DFT results

r2SCAN predicts that Pt₆Rh₅Ru (Immm, orthorhombic) has a per-atom electron population of the occupied Ru(4d) states of 7.1, a ruthenium 4d band centre (filled states only, Fermi level at zero) of -3.08 eV, a per-atom electron population of the occupied Rh(4d) states of 8.2, a rhodium 4d band centre (filled states only, Fermi level at zero) of -2.84 eV, a per-atom electron population of the occupied Pt(5d) states of 8.8 and a platinum 5d band centre (filled states only, Fermi level at zero) of -3.94 eV.
r2SCAN gives FeMo₄Re₂Ta₃ (P4/mmm, tetragonal) a max. atomic moment of 2.97 Bohr magnetons, a Js of 0.24 T, an abs(P(EF)) of 35 % and a ferromagnetic stabilization energy relative to the lowest competing magnetic order of 6 meV per magnetic atom.
r2SCAN gives BaSr2Mn4Hg2As4 (I4/mmm) a ρ_calc of 6.60 g/cm³, a ΔE vs. competing phases of 22 meV per atom, a cohesive energy of 3.23 eV atom⁻¹ and a total DOS at the Fermi energy of 0.27 per eV per atom.
r2SCAN predicts that the (0001) surface of ZrOsAs (P-62m) (ending in Os3As2 over Zr3As and, on the other side, ending in Zr3As over Os3As2) has an average surface energy of 2.08 J m-2 and a mean direction-averaged surface stress (tensile positive) of 0.9 N/m.
HSE06 gives HfIr₂Mn (Fm-3m, cubic) a calculated energy band gap of 0.00 eV.
r2SCAN predicts that Pd₂SrZr (P4/mmm, tetragonal) has a shortest Zr–Pd bond length of 2.82 Å and a shortest Sr–Pd bond length of 3.35 Å.
r2SCAN+rVV10 gives thiourea (CH₄N₂S) (Pnma, orthorhombic) an EFG Vzz (C) of 3.15 ×10²¹ V/m², a η of the EFG at C of 0.29, an EFG Vzz (N) of -7.36 ×10²¹ V/m², a η of the EFG at N of 0.35, a N quadrupolar coupling magnitude of 3.64 MHz and a max. NQR freq. (N) of 3.04 MHz.
SCAN+rVV10 gives the Al₅Ir₆Zr(010) surface (Cmmm, orthorhombic) (6.3 Å thick layer) (remark: doubtful: it includes the strain energy of another functional's geometry) a γ_surf of 2.95 J m-2.
HSE06 gives interstitial H in amorphous Nb2O5 (mean over sites, Fermi level at the valence band's top, against H2 molecules) (remark: this method failed its lab check; a learned potential made the glass) an E_form for charge state +1 of -3.95 eV.
vdW-DF-cx predicts that the (101) surface of La5Ag4Cu (P4/mmm) (3.6 Å film) has a work function φ of 2.48 eV.
r2SCAN+rVV10 predicts that Cd₂SSe (P3m1, trigonal) has a mean atoms-in-molecules (AIM) basin volume for Cd of 21.3 Å3, a mean atoms-in-molecules (AIM) basin volume for Se of 33.7 Å3 and a mean atoms-in-molecules (AIM) basin volume for S of 30.5 Å3.
PBEsol+U predicts that Zr substituting for Gd in M-type GdO₄Ta (substitution level 1/4) (remark: doubtful) has a total spin moment per cell of 21.65 Bohr magnetons and a maximum local spin moment of 6.853 Bohr magnetons.